Calculated properties

PW91 predicts that AuCd-type MoPt has a conventional cell volume of 61.67 Å³, a number of formula units Z of 2 and a volume per atom of 15.42 Å³.
LDA gives GaNO4 (I-4) a conventional cell volume (12 atoms) of 127.0 Å³ and a volume per atom of 10.58 Å³.
r2SCAN+rVV10 predicts that Ba₃Sn₄Bi (Cmc2₁) has a conventional cell volume (Z = 4) of 1126 Å³ and a volume per atom of 35.18 Å³.
PET-OMAD-S (machine-learned potential) predicts that MgCd₂S₂Se (I-4m2) has a conventional cell volume of 300.2 Å³, a number of atoms in the cell of 12 and a volume per atom of 25.02 Å³.
MS0 predicts that zinc-blende gallium mononitride has a conventional cell volume of 90.60 Å³, a number of formula units Z of 4 and a volume per atom of 11.32 Å³.
r²SCAN predicts that Cu2BeSiS4 (I-42m) has a conventional cell volume (16 atoms) of 265.4 Å³.
r2SCAN+D3(BJ) gives Hf₄TiS₅Se₅ (P3m1) a conventional cell volume of 347.3 Å³ and a number of formula units Z of 1.
GGA-PBE gives PbSrRu₂O₆ (Imm2) a conventional cell volume of 251.2 Å³ and a number of atoms in the cell of 20.